BaYNi2P2 (space group P-3m1) was studied in r²SCAN, where its perceptual lightness L* equals 69, its a* (CIELAB colour) equals 11, its CIE 1976 b* coordinate equals 11 and its CIELAB chroma C* equals 15.
Within r²SCAN, SrMg3Pd (space group Pm-3m) is found to have a perceptual lightness L* of 77, an a* (CIELAB colour) of -1, a CIE 1976 b* coordinate of 0.00 and a CIELAB chroma C* of 1.
Within r²SCAN, Y2GaSn (space group P2_1/m) is found to have a perceptual lightness L* of 71, an a* (CIELAB colour) of -1, a CIE 1976 b* coordinate of 2 and a CIELAB chroma C* of 2.
YZr2Pd9 (space group P4/mmm) was studied in r²SCAN, where its perceptual lightness L* equals 83, its a* (CIELAB colour) equals -2, its CIE 1976 b* coordinate equals -2 and its CIELAB chroma C* equals 3.
Mg2RhZn (space group Cmcm) was studied in r²SCAN, where its perceptual lightness L* equals 78, its a* (CIELAB colour) equals -2, its CIE 1976 b* coordinate equals 6 and its CIELAB chroma C* equals 6.
Within r2SCAN+rVV10, NH4Te2 (space group I-42m) is found to have a perceptual lightness L* of 86, an a* (CIELAB colour) of 0.00, a CIE 1976 b* coordinate of 0.00 and a CIELAB chroma C* of 0.00.
Within r²SCAN, lutetium (space group P6_3/mmc) is found to have a perceptual lightness L* of 77, an a* (CIELAB colour) of -2, a CIE 1976 b* coordinate of -3 and a CIELAB chroma C* of 4.
Within r²SCAN, Pd12Al3Sb (space group P4/mmm) is found to have a perceptual lightness L* of 83, an a* (CIELAB colour) of 1, a CIE 1976 b* coordinate of -2 and a CIELAB chroma C* of 2.
Within r²SCAN, MgTaB4 (space group Immm) is found to have a perceptual lightness L* of 75, an a* (CIELAB colour) of 1, a CIE 1976 b* coordinate of 4 and a CIELAB chroma C* of 4.
Within r²SCAN, Ta2Nb9 (space group C2/m) is found to have a perceptual lightness L* of 77, an a* (CIELAB colour) of 2, a CIE 1976 b* coordinate of -3 and a CIELAB chroma C* of 4.
NiTeSe (space group P3m1) was studied in r2SCAN+rVV10, where its perceptual lightness L* equals 86, its a* (CIELAB colour) equals -4, its CIE 1976 b* coordinate equals 8 and its CIELAB chroma C* equals 9.
Within r²SCAN, CsC8 (space group P6222) is found to have a perceptual lightness L* of 65, an a* (CIELAB colour) of 13, a CIE 1976 b* coordinate of 69 and a CIELAB chroma C* of 71.
Within r²SCAN, MoNi2Rh (space group Pnma) is found to have a perceptual lightness L* of 85, an a* (CIELAB colour) of 0.00, a CIE 1976 b* coordinate of -3 and a CIELAB chroma C* of 3.
Within r²SCAN, HfNb2Ga4 (space group I4/mmm) is found to have a perceptual lightness L* of 74, an a* (CIELAB colour) of 5, a CIE 1976 b* coordinate of -3 and a CIELAB chroma C* of 6.
Within r²SCAN, Y5CoRh4 (space group P4/mmm) is found to have a perceptual lightness L* of 72, an a* (CIELAB colour) of 6, a CIE 1976 b* coordinate of 7 and a CIELAB chroma C* of 9.
Hg2TeS (space group I-42d) was studied in r2SCAN+rVV10, where its perceptual lightness L* equals 66, its a* (CIELAB colour) equals -1, its CIE 1976 b* coordinate equals 5 and its CIELAB chroma C* equals 5.